First-principles data

Calculations on Mg_i in Mg3N4W (Pmn21, #31) with r²SCAN with HSE06 band edges yield a PL band width W(300 K) for hole capture by the +1 state of 0.63 eV.